DFT results

[r²SCAN+U+rVV10] TiNaRb₂Br₆ [C2/m, No. 12]: valence-band effective DOS at 300 K = 9.1e+19 cm^-3, splitting between the top valence band and the next same-spin band = 1.00 eV, energy separation between the spin-up and spin-down valence-band maxima = 1.01 eV